With DFT-PBEsol, we obtain for hexagonal Sc2Zr3Pt3 (P63/mcm, no. 193) a ρ of 10.36 g/cm^3 and a Fermi-level density of states of 0.94 per eV per atom.
With DFT-r2SCAN, we obtain for monoclinic YAg2SnSe4 (P2/m, no. 10) a distance between the nearest silver and selenium atoms of 2.85 Å, a distance between the nearest tin and selenium atoms of 2.86 Å and a distance between the nearest yttrium and selenium atoms of 2.86 Å.
With DFT-HSE06, we obtain for Fr3AlF6 (Fm-3m) a computed minimum direct band gap of 7.80 eV, a computed E_g^SOC of 7.59 eV and a computed lowest direct bandgap including spin-orbit interaction of 7.70 eV.
With r²SCAN+rVV10, we obtain for monoclinic C8H10CdK2N2 (C2/c, no. 15) an EFG tensor eigenvalue V_zz for Cd of 3.25 ×10²¹ V/m², an EFG asymmetry parameter η at the Cd site of 0.56, an EFG tensor eigenvalue V_zz for N of -7.50 ×10²¹ V/m², an EFG asymmetry parameter η at the N site of 0.07, an absolute value of the nuclear quadrupole coupling constant of nitrogen of 3.71 MHz and a highest nuclear quadrupole resonance frequency of nitrogen of 2.85 MHz.
Calculations on hexagonal SrZnSi (P63/mmc, no. 194) with r²SCAN+rVV10 yield a computed energy gap of 0.00 eV.
Calculations on cubic MnCo2Pt (Fm-3m, no. 225) with DFT-r2SCAN yield an average volume per atom of 13.0 Å3/atom.
Calculations on tetragonal gamma-LiAlO2 with DFT-r2SCAN yield a net spin moment of 0.00 Bohr magnetons per atom.
Calculations on YbRh (Pm-3m) with DFT-r2SCAN (remark: metallic, and in good metals electrons carry most of the heat) yield a Pugh's ratio B/G of 2.60, a P-wave velocity V_P of 3.69 km s⁻¹, a speed of sound (transverse waves) of 1.86 km s⁻¹, a mean sound speed of 2.09 km s⁻¹, a T_D of 233 K and a minimum lattice thermal conductivity κ_min of 0.58 W/m-K.